DFT results

According to PBEsol, monoclinic In2PbI4 in C2/m, monoclinic has an effective mass of electrons of 0.39 m_0.
At the SCAN+rVV10 level, NaBiSSe in R3m shows an effective mass of electrons of 0.21 m_0.
According to TASK, Mg6HfO8 in Fm-3m has an effective mass of electrons of 0.92 m_0.
At the HLE16 level, rhombohedral HgMg3S4 in R3m, rhombohedral shows an effective mass of electrons of 0.39 m_0.
At the r²SCAN level, tetragonal SmTb(PO4)2 in I-4m2, tetragonal shows an effective mass of electrons of 1.80 m_0.
At the r2SCAN+U level, AcCoRhO6 in P312 shows an effective mass of electrons of 5.00 m_0.
According to WC, tetragonal ZnCd4Se5 in I-4, tetragonal has an effective mass of electrons of 0.05 m_0.
At the WC level, BaCaBiBr in R-3m (-4.5% uniaxial strain along [1-100]) shows an effective mass of electrons of 0.22 m_0.
According to r2SCAN+rVV10, C11H9N5O in P21 has an effective mass of electrons of 3.20 m_0.
According to MGGAC, cubic Cd6TiO8 in Fm-3m, cubic (under an applied pressure of 4 GPa) has an effective mass of electrons of 0.24 m_0.
At the r2SCAN+rVV10 level, rhombohedral CsLiIn2Cl8 in R-3, rhombohedral shows an effective mass of electrons of 0.63 m_0.
According to r2SCAN+rVV10, KNaNpBr6 in P-31c has an effective mass of electrons of 36.00 m_0.
According to r²SCAN, monoclinic KNaTl2Br4 in P2/m, monoclinic has an effective mass of electrons of 0.65 m_0.
According to AK13, Na2Li2BaP2 in R-3m has an effective mass of electrons of 0.60 m_0.
According to PBEsol, double perovskite Sr2AlTaO6 in Fm-3m, cubic (+1.5% equibiaxial strain in (110), other strain components zero) has an effective mass of electrons of 0.81 m_0.
At the r²SCAN level, monoclinic CuV(PO4)2 in P2_1/m, monoclinic shows an effective mass of electrons of 5.80 m_0.
At the rSCAN level, trigonal PbAs2O6 in P-31m, trigonal shows an effective mass of electrons of 0.37 m_0.
At the r²SCAN level, orthorhombic AgBiSF2 in Cmcm, orthorhombic shows an effective mass of electrons of 0.57 m_0.
At the PBEsol level, tetragonal Sn2GeSiO8 in I-4, tetragonal (in the Ti2GeSiO8 lattice) shows an effective mass of electrons of 0.27 m_0.
At the HSE06 level, trigonal Cd6Zn2Se5Te3 in P3m1, trigonal shows an effective mass of electrons of 0.11 m_0.
At the r²SCAN level, tetragonal PbTiO3 in P4mm shows an effective mass of electrons of 1.00 m_0.
According to LDA (VWN), hexagonal Na2LiSb in P6_3/mmc, hexagonal has an effective mass of electrons of 0.10 m_0.
At the r2SCAN+rVV10 level, Ba5SrS6 in C2/m shows an effective mass of electrons of 0.44 m_0.
At the r²SCAN level, Al2Se3 in Pnma shows an effective mass of electrons of 0.75 m_0.